Calculated properties

Task: estimate the r2SCAN result for a (101̄1) slab of 1H-CaAlSi (terminated by Al over Ca).
Answer: work function 3.88 eV

Q: What does r2SCAN give for the (10-11) surface of ScAuAl4Ge2 in R-3m (ending in half a plane of Sc over Al)?
A: The work function is 3.91 eV.